- Ti$_3$MnFe$_2$ in No. 123, pressure: 8 GPa: PBEsol+DMFT Sommerfeld coefficient 19.764 mJ/(mol K²)